DFT results

[r²SCAN] MnPd5Pt6 (Immm): manganese 3d occupation number per atom = 5.4, normalized first moment of the occupied Mn 3d projected density of states about E_F = -2.82 eV, palladium 4d occupation number per atom = 9.3, normalized first moment of the occupied Pd 4d projected density of states about E_F = -2.81 eV, platinum 5d occupation number per atom = 9.0, normalized first moment of the occupied Pt 5d projected density of states about E_F = -3.15 eV
[r2SCAN+U] Pu2Cl3F (C2/m): plutonium 6d occupation number per atom = 1.1, normalized first moment of the occupied Pu 6d projected density of states about E_F = -5.46 eV, plutonium 5f occupation number per atom = 5.7, normalized first moment of the occupied Pu 5f projected density of states about E_F = -1.05 eV, chlorine 3p occupation number per atom = 5.3, normalized first moment of the occupied Cl 3p projected density of states about E_F = -5.72 eV
[r2SCAN+rVV10] C5H11CuN3O3 (P-1): nitrogen 2p occupation number per atom = 4.0, nitrogen 2p band centre (filled states only, valence band top at zero) = -4.61 eV, hydrogen 1s occupation number per atom = 0.6, hydrogen 1s band centre (filled states only, valence band top at zero) = -6.13 eV
[r2SCAN+rVV10] TlMgAuSe2 (P2/c): thallium 6s occupation number per atom = 1.9, thallium 6s band centre (filled states only, valence band top at zero) = -4.59 eV, thallium 6p occupation number per atom = 0.9, gold 5d occupation number per atom = 9.6, gold 5d band centre (filled states only, valence band top at zero) = -3.36 eV, selenium 4p occupation number per atom = 4.9
[r2SCAN+rVV10] LaAu3Te3 (R-3): lanthanum 5d occupation number per atom = 2.0, normalized first moment of the occupied La 5d projected density of states about E_F = -3.33 eV, lanthanum 4f occupation number per atom = 0.2, normalized first moment of the occupied La 4f projected density of states about E_F = -1.94 eV, gold 5d occupation number per atom = 9.7, normalized first moment of the occupied Au 5d projected density of states about E_F = -4.48 eV
[r²SCAN] BiMgZnO4 (Imma): bismuth 6s occupation number per atom = 1.5, bismuth 6s band centre (filled states only, valence band top at zero) = -9.44 eV, bismuth 6p occupation number per atom = 1.2, bismuth 6p band centre (filled states only, valence band top at zero) = -5.44 eV, zinc 3d occupation number per atom = 9.9, zinc 3d band centre (filled states only, valence band top at zero) = -6.05 eV
[r2SCAN+rVV10] Ba-Ag-Au compound Ba8Ag3Au (R-3m): barium 5p occupation number per atom = 6.0, normalized first moment of the occupied Ba 5p projected density of states about E_F = -14.64 eV, silver 4d occupation number per atom = 9.9, normalized first moment of the occupied Ag 4d projected density of states about E_F = -5.27 eV, gold 5d occupation number per atom = 9.8, normalized first moment of the occupied Au 5d projected density of states about E_F = -4.93 eV
[r²SCAN] La2Ir3ZnSb4 (P-4m2): lanthanum 5d occupation number per atom = 2.2, normalized first moment of the occupied La 5d projected density of states about E_F = -2.59 eV, lanthanum 4f occupation number per atom = 0.2, normalized first moment of the occupied La 4f projected density of states about E_F = -1.60 eV, iridium 5d occupation number per atom = 8.3, normalized first moment of the occupied Ir 5d projected density of states about E_F = -2.83 eV
[r2SCAN+rVV10] K3PuP2S8 (P21/c): potassium 3p occupation number per atom = 6.0, potassium 3p band centre (filled states only, valence band top at zero) = -13.81 eV, plutonium 6d occupation number per atom = 2.0, plutonium 5f occupation number per atom = 5.3, plutonium 5f band centre (filled states only, valence band top at zero) = -0.72 eV, phosphorus 3p occupation number per atom = 2.8
[r²SCAN] Cu-Au-Zn compound CuAuZn2 (Pmmn): copper 3d occupation number per atom = 9.8, normalized first moment of the occupied Cu 3d projected density of states about E_F = -3.12 eV, gold 5d occupation number per atom = 9.8, normalized first moment of the occupied Au 5d projected density of states about E_F = -5.47 eV, zinc 3d occupation number per atom = 10, normalized first moment of the occupied Zn 3d projected density of states about E_F = -7.87 eV
[r²SCAN] rubidium potassium mercury fluoride (Rb2KHgF6) (P-1): rubidium 4p occupation number per atom = 6.0, rubidium 4p band centre (filled states only, valence band top at zero) = -8.19 eV, potassium 3p occupation number per atom = 6.0, potassium 3p band centre (filled states only, valence band top at zero) = -10.45 eV, mercury 5d occupation number per atom = 9.5, mercury 5d band centre (filled states only, valence band top at zero) = -5.18 eV
[r²SCAN] lutetium titanium oxide (Lu2TiO5) (Pnma): lutetium 5d occupation number per atom = 1.2, lutetium 5d band centre (filled states only, valence band top at zero) = -2.74 eV, lutetium 4f occupation number per atom = 14, lutetium 4f band centre (filled states only, valence band top at zero) = -1.74 eV, titanium 3d occupation number per atom = 2.0, titanium 3d band centre (filled states only, valence band top at zero) = -3.30 eV
[r²SCAN] titanium platinum carbide (Ti4PtC2) (Cmcm): titanium 3d occupation number per atom = 2.8, normalized first moment of the occupied Ti 3d projected density of states about E_F = -2.38 eV, platinum 5d occupation number per atom = 8.8, normalized first moment of the occupied Pt 5d projected density of states about E_F = -4.29 eV, carbon 2p occupation number per atom = 3.4, normalized first moment of the occupied C 2p projected density of states about E_F = -3.21 eV
[r²SCAN] yttrium rhodium boride (Y2Rh9B6) (P6/mmm): yttrium 4d occupation number per atom = 1.7, normalized first moment of the occupied Y 4d projected density of states about E_F = -3.02 eV, rhodium 4d occupation number per atom = 8.2, normalized first moment of the occupied Rh 4d projected density of states about E_F = -3.37 eV, boron 2p occupation number per atom = 2.4, normalized first moment of the occupied B 2p projected density of states about E_F = -4.60 eV
[r²SCAN] BaMoON2 (C222_1): nitrogen 2p occupation number per atom = 4.1, nitrogen 2p band centre (filled states only, valence band top at zero) = -2.48 eV
[r²SCAN] scandium zirconium titanium nitride (Sc3Zr2TiN6) (C2/m): scandium 3d occupation number per atom = 1.5, normalized first moment of the occupied Sc 3d projected density of states about E_F = -4.06 eV, zirconium 4d occupation number per atom = 2.3, normalized first moment of the occupied Zr 4d projected density of states about E_F = -4.55 eV, titanium 3d occupation number per atom = 2.4, normalized first moment of the occupied Ti 3d projected density of states about E_F = -3.51 eV